DFT results

- tetragonal NiMnSe2 in P-4m2: SCAN+rVV10 (remark: doubtful: it relaxed to a cell whose proportions differ from the given one's by over 8%) density of states N(E) averaged over approximately E_F ± 0.2 eV 0.546 states/eV per atom, average electron speed at the Fermi level 3.248 10⁵ m/s, spin polarization P close to the Fermi level 100 %, maximum atom-resolved spin moment 3.865 μB
- Pt2RuSc3, (10-10) thin film, t_film ≈ 12 Å, surface ∥ parent {211}_cubic: r²SCAN density of states N(E) averaged over approximately E_F ± 0.2 eV 0.495 states/eV per atom
- tetragonal CdAuCaGe2 in I-4m2, constrained to the BaAuCdGe2 lattice: TM density of states N(E) averaged over approximately E_F ± 0.2 eV 0.251 states/eV per atom
- La2BiAs in P4/mmm: PBEsol+D3 density of states N(E) averaged over approximately E_F ± 0.2 eV 0.120 states/eV per atom
- Ti2MnRh2PdGa2 in P-4m2: r²SCAN density of states N(E) averaged over approximately E_F ± 0.2 eV 0.312 states/eV per atom, polycrystalline shear modulus in the Voigt-Reuss-Hill approximation 84.59 GPa, E_Hill 223.0 GPa, second-order elastic constant C11 326.6 GPa, second-order elastic constant C12 117.2 GPa, second-order elastic constant C13 171.3 GPa
- TiNbSnC in P-3m1: HSE density of states N(E) averaged over approximately E_F ± 0.2 eV 0.350 states/eV per atom
- orthorhombic PtTe2 (platinum ditelluride) in Pnnm: BEEF-vdW density of states N(E) averaged over approximately E_F ± 0.2 eV 0.673 states/eV per atom
- tetragonal MoZr4N4 in I4/m, +1.5% equibiaxial strain in (001), other strain components zero: GGA-PBEsol density of states N(E) averaged over approximately E_F ± 0.2 eV 0.272 states/eV per atom, total energy per atom referenced to zero strain 10.60 meV atom⁻¹, ⟨σ_∥⟩ (tension positive) 8.855 GPa
- tetragonal AgRuNb2 in P4/mmm, constrained to the Nb2RuNi lattice: r2SCAN+rVV10 density of states N(E) averaged over approximately E_F ± 0.2 eV 0.714 states/eV per atom, average electron speed at the Fermi level 5.469 10⁵ m/s
- trigonal In2Hf4BN (10-10) surface in P-3m1, slab thickness = 8.6 Å: HISS density of states N(E) averaged over approximately E_F ± 0.2 eV 0.436 states/eV per atom
- rhombohedral Al2Ag5 in R-3m: r2SCAN+D3(BJ)-ATM density of states N(E) averaged over approximately E_F ± 0.2 eV 0.256 states/eV per atom
- hexagonal SnInCu6 in P-6m2: LAK density of states N(E) averaged over approximately E_F ± 0.2 eV 0.296 states/eV per atom
- monoclinic BiCoTa3 in P21/m, constrained to the Zr3CoBi lattice: GGA-PBEsol density of states N(E) averaged over approximately E_F ± 0.2 eV 0.830 states/eV per atom
- tetragonal Cu2USi2 (100) surface in I4/mmm, slab thickness = 3.9 Å: r²SCAN (remark: doubtful: the cell isn't fully relaxed) density of states N(E) averaged over approximately E_F ± 0.2 eV 0.596 states/eV per atom, spin polarization P close to the Fermi level 61.34 %, maximum atom-resolved spin moment 2.603 μB
- hexagonal MoZnN2 in P63mc, +2% (10-10) biaxial strain: r2SCAN+rVV10 density of states N(E) averaged over approximately E_F ± 0.2 eV 0.025 states/eV per atom, total energy per atom referenced to zero strain 15.13 meV atom⁻¹, ⟨σ_∥⟩ (tension positive) 11.18 GPa
- orthorhombic Pb3Sn2Si3 in Cmm2: r²SCAN density of states N(E) averaged over approximately E_F ± 0.2 eV 0.107 states/eV per atom, polycrystalline shear modulus in the Voigt-Reuss-Hill approximation 23.68 GPa, E_Hill 60.74 GPa, Poisson's ratio from the Hill-averaged bulk and shear moduli 0.283, polycrystalline P-wave velocity 3.514 km s⁻¹, v_t (polycrystal) 1.935 km s⁻¹
- orthorhombic Ni6VTa in Cmmm, +3% axial strain along [100] at fixed cross-section: DFT-LDA density of states N(E) averaged over approximately E_F ± 0.2 eV 0.577 states/eV per atom
- LaPd4Al3 in R-3m: DFT-LDA density of states N(E) averaged over approximately E_F ± 0.2 eV 0.514 states/eV per atom
- WMo2 in Fmmm, on the lattice of NbMo2: revTPSS density of states N(E) averaged over approximately E_F ± 0.2 eV 0.582 states/eV per atom, average electron speed at the Fermi level 6.953 10⁵ m/s
- orthorhombic HfB (hafnium monoboride) in Cmcm: r²SCAN density of states N(E) averaged over approximately E_F ± 0.2 eV 0.425 states/eV per atom, average electron speed at the Fermi level 5.141 10⁵ m/s, direction-averaged Drude plasma frequency 5.098 eV, product of resistivity and electron mean free path, averaged over directions 11.34 10⁻¹⁶ Ω m²
- trigonal Al6CuPt2 in P-3m1: r²SCAN density of states N(E) averaged over approximately E_F ± 0.2 eV 0.329 states/eV per atom
- Cu2GeSe2Te in Imm2: r2SCAN-L density of states N(E) averaged over approximately E_F ± 0.2 eV 0.062 states/eV per atom
- tetragonal Cu3AgPt2 in P4/mmm: GGA-PBEsol density of states N(E) averaged over approximately E_F ± 0.2 eV 0.527 states/eV per atom, polycrystalline shear modulus in the Voigt-Reuss-Hill approximation 60.53 GPa, E_Hill 164.1 GPa, second-order elastic constant C11 286.8 GPa, second-order elastic constant C12 128.7 GPa, second-order elastic constant C13 173.1 GPa
- monoclinic SnIn2Au3 (010) surface in P21/m, slab thickness = 7.7 Å: GGA-PBEsol (remark: doubtful) density of states N(E) averaged over approximately E_F ± 0.2 eV 0.428 states/eV per atom